According to r2SCAN+rVV10, triclinic C13H7Cl2N2O2 (P-1) has a 2p orbital population per N atom (occupied states) of 2.5, an occupied N 2p band center relative to the valence band maximum of -7.64 eV, a 3p orbital population per Cl atom (occupied states) of 5.0 and an occupied Cl 3p band center relative to the valence band maximum of -3.86 eV. At the revTPSS level, tetragonal MgSc2Ir intermetallic (P4/mmm) shows a DOS within ~0.2 eV of EF of 0.597 states/eV per atom and an average electron speed at the Fermi level of 4.020 10⁵ m/s.